With r2SCAN, we obtain for tetragonal LuRuH6 in I-4m2 a ρ of 6.04 g cm⁻³ and an E_coh per atom of 3.29 eV per atom.

Calculations on ε-ZrH2 in I4/mmm with r2SCAN yield an average DOS within approximately ±0.2 eV of the Fermi level of 0.195 states/eV per atom, a ⟨v_F⟩ of 4.825 10⁵ m/s, a Hill-averaged Young's modulus of 73.46 GPa, a c11 of 231.3 GPa, a c12 of 97.49 GPa and a c13 of 109.8 GPa.